DFT results

With r2SCAN with HSE06 band edges, we obtain for Ba vacancy in BaCa2(CO3)2F2 (space group Cmcm) (in the growth that favours it most) (remark: further charges may be stable) a formation energy with the Fermi level at midgap of 0.23 eV. With DFT (PBEsol), we obtain for TiGa2Al (space group I-4m2) a Debye characteristic temperature from elastic data of 510.9 K.